DFT results

interface between Cu3Au (111) and B-ended MoB2 (0001)
functional: r2SCAN+rVV10
interfacial work of separation: 2.89 J/m²
work of adhesion W_ad (at most 2γ_metal): 2.89 J/m²
contact angle θ: 39 °
interface distance d_int: 1.93 angstrom

LaPd3 (110)/FeCo (110) interface
functional: r2SCAN+rVV10
interfacial work of separation: 3.80 J/m²
d_min (film–substrate): 2.49 angstrom
work function difference (LaPd3 minus FeCo): -0.660 eV

interface between Cu (111) and AlN (10−10)
functional: r2SCAN+rVV10
remark: this method failed its lab check
interfacial work of separation: 2.03 J/m²
work of adhesion W_ad (at most 2γ_metal): 2.03 J/m²
contact angle θ: 84 °

B (10-11)/WSe2 (0001) interface
functional: r2SCAN+rVV10
interfacial work of separation: 0.657 J/m²
d_min (film–substrate): 2.17 angstrom
interface dipole barrier: 0.306 eV

Fd-3m MgCu2(100) on Pnma Ni2Si(001)
functional: r2SCAN+rVV10
interfacial work of separation: 3.42 J/m²
d_min (film–substrate): 2.34 angstrom
work function difference (MgCu2 minus Ni2Si): -0.487 eV

tetragonal PbTiO3 (100)/CaGa2As2 (10-14) interface
functional: r2SCAN+rVV10
interfacial work of separation: 1.13 J/m²
d_min (film–substrate): 2.12 angstrom
interface dipole barrier: -0.105 eV

VB (010)/cubic TaN (100) interface, lattice match 2
functional: r2SCAN+rVV10
interfacial work of separation: 3.49 J/m²
d_min (film–substrate): 2.04 angstrom
work function difference (VB minus TaN): 1.10 eV

Mg(0001) on Re-ended ReB2(0001) (rhenium diboride structure)
functional: r2SCAN+rVV10
interfacial work of separation: 2.66 J/m²
work of adhesion W_ad (at most 2γ_metal): 1.33 J/m²
contact angle θ: 0 °
interface distance d_int: 2.39 angstrom

TiN (100)/Cu2SnTe3 (010) interface
functional: r2SCAN+rVV10
interfacial work of separation: 0.57 J/m²
d_min (film–substrate): 2.01 angstrom
work function difference (TiN minus Cu2SnTe3): -1.72 eV

WN (10-10)/VN (100) interface
functional: r2SCAN+rVV10
interfacial work of separation: 2.38 J/m²
d_min (film–substrate): 2.07 angstrom
work function difference (WN minus VN): 1.27 eV

InGaN2 (010) [wurtzite (10-10)]/GdTaO4 (001) interface
functional: r2SCAN+rVV10
interfacial work of separation: 1.50 J/m²
d_min (film–substrate): 2.14 angstrom
interface dipole barrier: -0.14 eV

P63/mmc Hf(0001) on P63/mmc MoTe2(0001)
functional: r2SCAN+rVV10
remark: this method failed a lab check: work of separation
interfacial work of separation: 1.52 J/m²